Calculated properties

Calculations on orthorhombic GdH$_{4}$K [Pnma] with r²SCAN yield a total spin moment of 0.00 μB/formula unit.

With r²SCAN, we obtain for monoclinic KLaSe$_{4}$Si [P2$_{1}$] a total spin moment of 0.00 μB/formula unit.

With r²SCAN, we obtain for VFeRuSi [F-43m] a total spin moment of 0.00 μB/formula unit.

With r2SCAN+rVV10, we obtain for triclinic C$_{6}$H$_{16}$CoN$_{10}$O$_{8}$ [P-1] a total spin moment of 3.00 μB/formula unit.

Calculations on Li7N2F [R3m] with HSE06 yield a total spin moment of 0.00 μB/formula unit.

Calculations on Na5FeO4 [Pmmn] with PBE+U (remark: other calculations of this phase find no net moment) yield a total spin moment of 5.0 μB/formula unit.

Calculations on triclinic AuSe$_{3}$ [P-1] with optB86b-vdW yield a total spin moment of 0.00 μB/formula unit.

With r2SCAN+rVV10, we obtain for trigonal Fe$_{2}$Ga$_{2}$Te$_{5}$ [P-3m1] (remark: not the ground state) a total spin moment of 7.31 μB/formula unit.

Calculations on Mn3Ir3BeGe2 [P-62m] with r²SCAN yield a total spin moment of 12.95 μB/formula unit.

With r²SCAN, we obtain for tetragonal CdLa$_{2}$S$_{4}$ [I-42d] a total spin moment of 0.00 μB/formula unit.

With r²SCAN, we obtain for RbFeS2 [C2/c] a total spin moment of 0.00 μB/formula unit.

Calculations on cubic AgPt$_{5}$S$_{8}$ [F-43m] with r²SCAN yield a total spin moment of 0.00 μB/formula unit.

With r²SCAN, we obtain for monoclinic LiO$_{8}$W$_{2}$Yb [P2/c] a total spin moment of 0.00 μB/formula unit.

Calculations on AlB4O6N [P63mc] with r²SCAN yield a total spin moment of 0.00 μB/formula unit.

With r2SCANh, we obtain for trigonal Ba$_{2}$F$_{2}$Se [P-3m1] a total spin moment of 0.00 μB/formula unit.

With r²SCAN, we obtain for rock-salt holmium monoselenide [Fm-3m] (remark: 4f moments left out) a total spin moment of 0.00 μB/formula unit.

Calculations on trigonal vanadium ditelluride [P-3m1] with r2SCAN+rVV10 yield a total spin moment of 0.00 μB/formula unit.

Calculations on orthorhombic LaMnSi$_{2}$ [Cmcm] with PBEsol (remark: other calculations of this phase find no net moment) yield a total spin moment of 1.82 μB/formula unit.

With PBEsol, we obtain for MoVTe4 [P-6m2] a total spin moment of 0.96 μB/formula unit.

With vdW-DF-C09, we obtain for tetragonal O$_{5}$RuW [P4/nmm] a total spin moment of 0.07 μB/formula unit.

With r²SCAN, we obtain for monoclinic B$_{3}$Li$_{9}$Sb$_{2}$ [C2/m] a total spin moment of 0.00 μB/formula unit.

With r²SCAN, we obtain for orthorhombic CrCu$_{5}$Pt$_{6}$ [Immm] a total spin moment of 0.00 μB/formula unit.

With HSEsol, we obtain for Au2CoSn [F-43m] (remark: another spin order may be lower) a total spin moment of 1.84 μB/formula unit.

Calculations on monoclinic Al$_{2}$Y$_{2}$Zn [C2/m] with r²SCAN yield a total spin moment of 0.56 μB/formula unit.